copper(II) tungstate (P-1); DFT-r2SCAN; elastic constant (C45) 8.0 GPa; elastic constant (C46) 2.8 GPa; elastic constant (C56) -11.4 GPa
Yb(H2SO4)2(HSO4)2 (P-1); r2SCAN+rVV10; elastic constant (C44) 10.4 GPa; elastic constant (C55) 13.2 GPa; elastic constant (C66) 18.4 GPa; elastic constant (C14) -0.1 GPa; elastic constant (C15) 2.8 GPa; elastic constant (C16) 4.3 GPa